Calculated properties

| Compound | Symmetry | Functional | Remark | Result |
|---|---|---|---|---|
| t-Se | - | MACE-MPA-0+D3(BJ) (machine-learned potential) | doubtful: it relaxed to a cell whose proportions differ from the given one's by over 8% | unit cell volume 86.17 Å³; number of atoms in the cell 3 |
| Ru2Co5Ge2Si2 | P3m1 | MACE-MPA-0 (machine-learned potential) | - | volume of the conventional unit cell (11 atoms) 141.2 Å³; volume per atom 12.83 Å³ |